Simulation summary

* MgCNi3 [Pm-3m], -3.6% biaxial strain in the (001) plane: PW91 density of electronic states g(E) within roughly 0.2 eV on either side of the Fermi level 0.816 states/eV per atom, strain energy per atom 35.00 meV atom⁻¹, ⟨σ$_{∥}$⟩ (tension positive) -14.97 GPa
* Pd-Cu-In compound Pd$_{2}$CuIn [P$\bar{6}$m2], on the lattice of Ag2CuIn: r2SCAN+D3(BJ) (remark: doubtful) density of electronic states g(E) within roughly 0.2 eV on either side of the Fermi level 0.432 states/eV per atom
* AlMoB MAB phase [Cmcm], (001) surface, 7.7 Å film: r2SCAN+rVV10 density of electronic states g(E) within roughly 0.2 eV on either side of the Fermi level 0.460 states/eV per atom
* AlNb$_{2}$C MAX phase [P6$_{3}$/mmc], at 2 GPa: revPBE density of electronic states g(E) within roughly 0.2 eV on either side of the Fermi level 0.388 states/eV per atom
* hafnium vanadium tungsten carbide HfVWC$_{2}$ [R3m]: PBEsol density of electronic states g(E) within roughly 0.2 eV on either side of the Fermi level 0.320 states/eV per atom, isotropically averaged Drude plasma energy 4.181 eV, bare in-plane plasma frequency ω$_{p}$,ab 4.169 eV, c-axis Drude plasma frequency 4.206 eV, direction-averaged ρλ 15.47 10⁻¹⁶ Ω m², (ρλ)_ab 15.47 10⁻¹⁶ Ω m²
* Ru-Rh compound RuRh [R$\bar{3}$m]: optB86b-vdW density of electronic states g(E) within roughly 0.2 eV on either side of the Fermi level 1.033 states/eV per atom, Fermi velocity averaged over the Fermi surface 6.088 10⁵ m/s
* ScRuP [P-62m], +2% biaxial strain in the (0001) plane, other dimensions held: PBE density of electronic states g(E) within roughly 0.2 eV on either side of the Fermi level 0.347 states/eV per atom, strain energy per atom 14.34 meV atom⁻¹, ⟨σ$_{∥}$⟩ (tension positive) 7.550 GPa
* CsCl-type YCu: AM05 density of electronic states g(E) within roughly 0.2 eV on either side of the Fermi level 0.587 states/eV per atom, Fermi velocity averaged over the Fermi surface 5.761 10⁵ m/s, isotropically averaged Drude plasma energy 5.174 eV, direction-averaged ρλ 11.26 10⁻¹⁶ Ω m²